Computed values

Hf2Nb2Zn (space group I4/mmm); PBEsol + SOC; ρ (I ∥ a) at 300 K 26 μΩ-cm; c-axis resistivity at 300 K 83 μΩ-cm
Ti2Rh (space group I4/mmm); DFT-r2SCAN; number of 3d electrons per titanium atom in filled states 2.9; centroid of the occupied Ti 3d PDOS (EF = 0) -1.68 eV; number of 4d electrons per rhodium atom in filled states 8.3; centroid of the occupied Rh 4d PDOS (EF = 0) -3.44 eV
Hf6CoGa2 (space group P-62m); DFT-r2SCAN; ⟨μ_spin(Co)⟩ including induced moments 0.36 μB
La6RuIr (space group R-3); DFT-r2SCAN; number of 5d electrons per iridium atom in filled states 7.9; centroid of the occupied Ir 5d PDOS (EF = 0) -3.09 eV
Ta2NiTe6 (space group C2/m); r2SCAN+rVV10; C46 -8.7 GPa
RaBe(PO4)F (space group Cc); DFT-r2SCAN; electron effective mass along b 0.40 m₀; electron effective mass perpendicular to that direction 0.44 m₀
TaRu7 (space group P-6m2); DFT-r2SCAN; R at λ = 450 nm 67 %; R at λ = 550 nm 70 %; R at λ = 633 nm 70 %; R at λ = 650 nm 70 %
BaMnAlF7 (space group C2/c), at 300 K; r2SCAN+U; lattice thermal conductivity κL in the a direction 0.88 W m⁻¹ K⁻¹; lattice thermal conductivity along the b axis 0.98 W m⁻¹ K⁻¹; lattice thermal conductivity along the c axis 1.1 W m⁻¹ K⁻¹
Ce2TaIr4Si3 (space group P-4m2); DFT-r2SCAN; ρλ along the worst axis 105 ×10⁻¹⁶ Ω m²
MnVRh2 (space group P4/mmm), 3 + 3 superlattice; DFT-PBEsol (remark: not the ground state); computed band gap Eg 0.00 eV
Ca2PbSnSi2O10 (space group P-1); DFT-r2SCAN; cell volume per atom 12.6 Å³ per atom
Ba3NbF10 (space group Cmcm); DFT-r2SCAN; Curie–Weiss temperature -0.23 K
Na2HPS4 (space group P1); DFT-r2SCAN; minimum optical phonon frequency ω_min at the Γ point (imaginary modes negative) 59.11 cm-1; average high-frequency dielectric constant 3.437; n∞ (orientational average) 1.854
Ba2IrO5 (space group Pnma), at T = 300 K; DFT-r2SCAN; a-axis κph within one 100 nm crystallite 1.1 W m⁻¹ K⁻¹; κL along b in a single 100 nm grain 2.0 W m⁻¹ K⁻¹; intragranular κ_lat along the c axis (grain size 100 nm) 0.90 W m⁻¹ K⁻¹
BaTa2Se6 (space group P-31m); r2SCAN+rVV10 shifted to the HSE06 gap; refractive index at 589 nm (E ⊥ c) 3.98; n (E ∥ c, λ = 589 nm) 3.65
NpCu4Al8 (110) surface (space group I4/mmm), terminated by half a layer of Cu over 2 Al; DFT-r2SCAN; workfunction 4.19 eV
Sn(OH)Cl (space group C2/m); r2SCAN+rVV10; magnitude of CQ(Cl) 12.9 MHz; highest zero-field quadrupole resonance frequency of the Cl nuclei 6.52 MHz
Sc2(CN2)3 (space group R-3c), manganese incorporated on the scandium sublattice; r2SCAN with HSE06 band edges; PL FWHM (300 K, electron capture, initial charge 0) 0.68 eV
AgAlSe2 (space group P42/m), p-type transport; HSE06 + SOC; S (600 K, doping 1e+18 cm⁻³) 607 μV/K; S (600 K, doping 1e+19 cm⁻³) 409 μV/K; S (600 K, doping 1e+20 cm⁻³) 219 μV/K; S (600 K, doping 1e+21 cm⁻³) 72 μV/K
Sr3Pd8Pt (space group R-3m); DFT-r2SCAN; bare plasma frequency ωpl 2.70 eV; vF,rms 2.64 ×10⁵ m/s; ρ0 × λ 20.9 ×10⁻¹⁶ Ω m²; lowest free-carrier plasma energy 2.04 eV; highest plasma frequency ωp in any direction 2.97 eV; resistivity × MFP along the best axis 16.7 ×10⁻¹⁶ Ω m²
Hf2TiGeO8 (space group P2/m); DFT-HSE06; lattice parameter a 4.668 Å; b-axis length 3.073 Å; c-axis length 9.339 Å
CsTl2F7 (space group Cmmm); DFT-r2SCAN; bulk modulus K 64 GPa
ordered Cd0.5Zn0.5S (space group P-4m2), missing sulfur atom; DFT-HSE06 (remark: further charges may be stable); E(2+/0) - E_VBM 1.30 eV; E_CBM - E(2+/0) 1.24 eV
Ti2Ge (space group Pnma); DFT-r2SCAN; theoretical density 5.66 g/cm^3; energy above the convex hull of competing phases 37 meV per atom; cohesive energy of the solid 5.05 eV atom⁻¹; density of states at the Fermi energy 0.49 per eV per atom